| crystal | method | remark | theoretical gap with tail states [eV] |
|---|---|---|---|
| 84.4SiO2·15.6La2O3 glass | HSE06 hybrid DFT | a learned potential made the glass | 5.771 |
| amorphous Al54Mg28Ti10Si8 oxide | HSE06 hybrid DFT | a learned potential made the glass | 5.030 |